Calculated properties

[DFT (PBE)] Ga2InO6Sc in R3, rhombohedral: unit cell volume (hexagonal axes) = 341.7 Å³, number of atoms in the cell = 30
[r2SCAN meta-GGA] STe2Zn3 in P3m1, trigonal: cell volume (6 atoms) = 152.9 Å³
[PBE+SOC] rock-salt BaS in Fm-3m: cell volume V (Z = 4) = 268.1 Å³, volume per atom = 33.51 Å³
[DFT-LDA] HfPt2Zr in P4mm, tetragonal: unit cell volume = 72.09 Å³, number of formula units Z = 1
[r2SCAN meta-GGA] AgAl3 in P-6m2: unit cell volume (4 atoms) = 65.18 Å³
[DFT (PBEsol)] Ag2CuFe in P4/mmm, tetragonal: conventional cell volume = 56.54 Å³, number of formula units Z = 1
[r2SCAN+D3(BJ)] scheelite O4ScV: cell volume = 247.5 Å³, number of formula units Z = 4
[r2SCAN meta-GGA] ScSiZr in P4/nmm, tetragonal: unit cell volume = 123.0 Å³, number of atoms in the cell = 6, volume per atom = 20.50 Å³
[PET-OMat-S (machine-learned potential)] Au5Ca in F-43m, cubic: unit cell volume (Z = 4) = 484.1 Å³, volume per atom = 20.17 Å³
[r2SCAN+rVV10] BiLa in Fm-3m, cubic: unit cell volume = 290.9 Å³, number of atoms in the cell = 8
[r2SCAN+D3(BJ)] C8H8OSe2 in P-1, triclinic: volume of the conventional unit cell (Z = 2) = 409.3 Å³
[r2SCAN meta-GGA] Ga2InLa2 in Pbam, orthorhombic: unit-cell volume (20 atoms) = 533.4 Å³